First-principles data

In2IrSc3 [Cmmm, #65] by DFT (r2SCAN) -> imaginary part of the interband dielectric function at 3 eV 17, imaginary part of the interband dielectric function at 5 eV 10
largely disordered Zn3Nb–ZrO2 interface, interfacial oxygen 4.5 nm⁻² by r2SCAN with HSE06 band edges (remark: a learned potential made the glass; doubtful) -> Φ_Bp 3.627 eV
ZnNi2Sc3 [P4/mmm, #123] by DFT (r2SCAN) -> unscreened Drude ħω_p 4.98 eV, lowest bare plasma energy over all polarisations 3.50 eV, energy of the lowest-lying plasmon 13.54 eV, plasmonic quality factor −ε_1/ε_2 at 633 nm 0.05, solar energy absorption of an opaque layer 42 %, daylight transmittance of a 10 nm film 47 %
Mn3CdSe4 [Pmma, #51] by r2SCAN+rVV10 -> atomic volume 20 A^3/atom
Cu2LuSi2 [I4/mmm, #139] by DFT (r2SCAN) -> imaginary part of the interband dielectric function at 0.5 eV 36, imaginary part of the interband dielectric function at 0.75 eV 31, imaginary part of the interband dielectric function at 1 eV 21, imaginary part of the interband dielectric function at 1.25 eV 17, imaginary part of the interband dielectric function at 1.5 eV 20, imaginary part of the interband dielectric function at 2 eV 20
Ni2LaGe [P6_3/mmc, #194] by DFT (r2SCAN) -> shortest Ni–Ge distance 2.41 angstrom, shortest La–Ni distance 2.91 angstrom
Cd3O2F2 [P2_1/c, #14] by DFT (r2SCAN) -> hole effective mass m_h* at 6° to the [10−1] axis 3.2 m_0, m_h* (∥ b) 4.0 m_0, hole effective mass m_h* at 5° to the [101] axis 4.4 m_0
Al2MgS4 [I-4, #82] by DFT (r2SCAN) -> formation enthalpy -1.4 eV per atom
In2Ag6Mg [P4_2/mnm, #136] by G0W0@r2SCAN -> G0W0 electron lifetime at 2 eV 14.7 fs, electron λ_inel (2 eV, G₀W₀) 12.6 nm, electron λ_inel (5 eV, G₀W₀) 2.8 nm, quasihole lifetime at 2 eV from one-shot GW 10.6 fs, G0W0 hole inelastic mean free path at 2 eV 9.3 nm
IrCrFeO6 [P-31c, #163] by hybrid DFT (HSE06) -> maximum magnitude of the atomic-sphere moment μ(Fe) 4.06 Bohr magnetons, maximum magnitude of the atomic-sphere moment μ(Cr) 2.33 Bohr magnetons, maximum magnitude of the atomic-sphere moment μ(Ir) 1.06 Bohr magnetons, maximum magnitude of the atomic-sphere moment μ(O) 0.10 Bohr magnetons
Cu9Mg2Sc [R-3m, #166] by DFT (r2SCAN) -> mean Bader effective charge Q_B of Sc 1.63 e, mean Bader effective charge Q_B of Mg 1.56 e, mean Bader effective charge Q_B of Cu -0.53 e
GaPt4Sr2As3 [P-4m2, #115] by DFT (r2SCAN) -> hyperbolic bandwidth 0.00 eV, mean imaginary part of the interband dielectric function from 800 to 2500 nm 30
BiGa2As [P-4m2, #115] by r2SCAN+rVV10 -> density of electronic states at ε_F 0.007 per eV per atom
Pm-3m RuAl(111) on R-3m YOF(0001) by r2SCAN+rVV10 with HSE06 band edges (remark: this method failed a lab check: a barrier's change between two metals on one substrate) -> Φ_Bn 3.17 eV, Φ_Bp 3.49 eV
ZrTeO5 [C2/c, #15], for T = 600 K by DFT (r2SCAN) -> lattice contribution to the thermal conductivity 7.1 W m⁻¹ K⁻¹, lattice contribution to thermal conductivity in the isotopically pure limit 7.2 W m⁻¹ K⁻¹, lattice thermal conductivity at a crystallite size of 100 nm 5.7 W m⁻¹ K⁻¹, thermal diffusivity α (lattice only) 2.4 mm²/s, isochoric heat capacity Cv 2.98 MJ/(m³ K), heat-capacity-weighted anharmonic linewidth-to-frequency ratio in percent 3.4
sulvanite NbCu3S4 [P-43m, #215], Cu-site vacancy (VCu), at the chemical potential limit most favorable to the defect by r2SCAN with HSE06 band edges -> E_form (E_F at midgap) 0.05 eV
ordered YPt2In0.5Al1.5 [P-4m2, #115] by DFT (r2SCAN) -> bulk resistivity times mean free path along the axis where the product is largest 47.2 ×10⁻¹⁶ Ω m²
CuNd2BaO5 [P4/mbm, #127], for T = 600 K by DFT (r2SCAN) -> frequency ω at which the normalized cumulative κ_L of 100 nm grains reaches 50% 76 cm⁻¹, frequency ω at which the normalized cumulative κ_L of 100 nm grains reaches 90% 372 cm⁻¹
GaCdAsS [R3m, #160], electrons by r2SCAN + spin-orbit coupling -> Seebeck coefficient (1e+18 cm⁻³ doping, 300 K) -178 μV/K, Seebeck coefficient (1e+19 cm⁻³ doping, 300 K) -56 μV/K
Zn2Pt4ZrMg [P4/mmm, #123] by DFT (r2SCAN) -> unscreened Drude ħω_p 5.54 eV, lowest bare plasma energy over all polarisations 2.71 eV, energy of the lowest-lying plasmon 12.87 eV, plasmonic quality factor −ε_1/ε_2 at 633 nm 0.10, solar energy absorption of an opaque layer 40 %, daylight transmittance of a 10 nm film 27 %
Sn2RbCsO3 [R-3m, #166], (0001) facet by DFT (r2SCAN) -> γ_surf 0.2 J m⁻²
CrSr2Cl6 [P2_1/c, #14] by r2SCAN+U+rVV10 -> atomic volume 25 A^3/atom
TiSi(210) on a GeAsSe(001) substrate by r2SCAN+rVV10 (remark: this method failed a lab check: work of separation) -> interface separation energy 0.810 J m⁻²
ScYO3 [Ibca, #73], Sc-site vacancy (VSc), Wyckoff site 8b, x = 0.25, y = 0.25, z = 0.25 by r2SCAN with HSE06 band edges (remark: further charges may be stable) -> emission FWHM at 300 K for electron capture in charge state -2 0.66 eV
Cu2SrSiSe4 [I222, #23] by r2SCAN + spin-orbit coupling (remark: The undoped crystal's own electrons and holes change the coefficient by 10 μV/K or more up to 10¹⁸ per cm³ at 900 K, and the second set's often at heavier doping and lower temperature too. Those values hang on the gap, and on giving electrons and holes the same relaxation time. r2SCAN usually makes a gap too narrow. HSE06 gives these bands a gap of 1.31 eV) -> a-axis electrical conductivity per relaxation time σ/τ of the undoped material at 300 K 2.3e-06 ×10¹⁸ per Ω m s, a-axis electrical conductivity per relaxation time σ/τ of the undoped material at 600 K 0.0039 ×10¹⁸ per Ω m s, a-axis electrical conductivity per relaxation time σ/τ of the undoped material at 900 K 0.059 ×10¹⁸ per Ω m s, conductivity-to-relaxation-time ratio (undoped, b direction, 300 K) 3.1e-06 ×10¹⁸ per Ω m s, conductivity-to-relaxation-time ratio (undoped, b direction, 600 K) 0.0050 ×10¹⁸ per Ω m s, conductivity-to-relaxation-time ratio (undoped, b direction, 900 K) 0.074 ×10¹⁸ per Ω m s
Pd3Ru3Ta2 [Pmmm, #47] by DFT (r2SCAN) -> DOS at the Fermi level (SOC included) 0.62 per eV per atom
BeGeP2 [I-42d, #122], Ge-on-Be antisite (GeBe), at the chemical potential limit most favorable to the defect by r2SCAN with HSE06 band edges (remark: further charges may be stable) -> E_form (E_F at midgap) 0.76 eV
RhGaMgO4 [Imma, #74], holes by HSE06 + spin-orbit coupling -> Seebeck coefficient (1e+18 cm⁻³ doping, 600 K) 664 μV/K, Seebeck coefficient (1e+19 cm⁻³ doping, 600 K) 466 μV/K, Seebeck coefficient (1e+20 cm⁻³ doping, 600 K) 271 μV/K, Seebeck coefficient (1e+21 cm⁻³ doping, 600 K) 107 μV/K
Pb2TcBr8 [C2/m] by r2SCAN+rVV10 -> abs(m_spin) on Tc (SOC) 2.12 Bohr magnetons
ZnSr2Ge2Si [P6_3/mmc, #194] by DFT (r2SCAN) -> mean Sr Bader volume 19.8 Å3, mean Zn Bader volume 19.9 Å3, mean Ge Bader volume 28.6 Å3, mean Si Bader volume 30.1 Å3
Sc7SrAs4S4 [Pmmm, #47] by DFT (r2SCAN) -> atomic volume 20 A^3/atom
Zr7Ca2O16 [R-3, #148], for T = 300 K by DFT (r2SCAN) -> frequency below which phonons contribute 50% of κ_L 83 cm⁻¹, frequency below which phonons contribute 90% of κ_L 160 cm⁻¹